optB86b-vdW gives Ba1 Te2 Tl2 (R-3m) a ρ_calc of 6.93 g/cm^3 and an energy relative to competing phases of 19 meV/atom.